Computed values

monoclinic Br4 Cl4 N3 P3 (Cm); r²SCAN+D4; cell volume 734.4 Å³; number of atoms in the cell 28
hexagonal WC; GGA-PBEsol; cell volume V (Z = 1) 20.64 Å³